Calculated properties

Task: estimate the DFT (r2SCAN) result for the 193Ir Mössbauer spectrum of Ir3Te4Se2 (C2/m).
Answer: mean isomer shift against Ir metal -0.66 mm/s

Q: What does DFT (r2SCAN) give for the 193Ir Mössbauer spectrum of TaIrB (Pmma)?
A: The mean isomer shift against Ir metal is 0.57 mm/s.

Q: What does DFT (r2SCAN) give for Ir-193 Moessbauer spectrometry of Ti$_4$CrIr$_3$ (P4/mmm)?
A: The mean isomer shift against Ir metal is 1.36 mm/s.

Task: estimate the DFT (r2SCAN) result for Ir-193 Moessbauer spectrometry of W$_2$Rh$_3$Ir$_3$ (Amm2).
Answer: mean isomer shift against Ir metal 0.69 mm/s

Task: estimate the DFT (r2SCAN) result for Ir-193 Moessbauer spectrometry of IrAs$_3$O$_9$ (P-1).
Answer: mean isomer shift against Ir metal -2.43 mm/s